Calculated properties

| crystal | space group | functional | result |
|---|---|---|---|
| Ni$_{2}$CoSi$_{6}$ | P-3m1 | PET-OMat-S (machine-learned potential) | unit cell volume (9 atoms) 117.5 Å³ |
| Hf5W | P4/mmm | HSE | unit cell volume 129.5 Å³; number of atoms in the cell 6 |
| calcium oxide | - | PBEsol+D4 | unit cell volume (8 atoms) 107.2 Å³ |
| VNa$_{2}$CsO$_{4}$ | I-42m | r²SCAN | unit cell volume (Z = 2) 267.2 Å³ |
| IrOsNp | Imma | GGA-PBE | unit cell volume (Z = 4) 215.3 Å³ |
| L12 Pd$_{3}$Y | - | HSE06+D3 | unit cell volume 64.92 Å³; number of formula units Z 1 |
| Al$_{3}$AgMg$_{4}$ | P4/mmm | r²SCAN | unit cell volume 149.6 Å³; number of formula units Z 1 |
| SrBaSi$_{4}$ | Pnma | r²SCAN | unit cell volume 677.8 Å³; number of formula units Z 4 |
| PbGeO$_{4}$ | I4$_{1}$md | PBE+D3(BJ) | unit cell volume (24 atoms) 289.5 Å³ |
| PbSrAsI | Pmm2 | GGA-PBE | unit cell volume 193.9 Å³; number of atoms in the cell 4 |
| zirconium titanate | I4$_{1}$/a | GGA-PBEsol | unit cell volume 255.1 Å³; number of atoms in the cell 24 |
| Sn$_{4}$Zr$_{3}$HfS$_{16}$ | P2/m | r²SCAN | unit cell volume 571.4 Å³; number of formula units Z 1 |